[r2SCAN+rVV10 and r2SCAN] Bi2MgSrBa (No. 36): largest squared electromechanical coupling factor for thickness-shear vibration = 13.7 %, largest effective e_31 of a substrate-clamped film = 0.92 C/m², max. energy harvesting FoM = 5.0 GPa